Simulation summary

Q: What does derived from HSE06, and from the study of self-trapping (r²SCAN, with the carrier's self-interaction removed), with any spin-orbit correction give for HfTiO4 (C2/c)?
A: The calculated E_g (incl. any SOC shift) − small electron polaron level depth is 3.47 eV.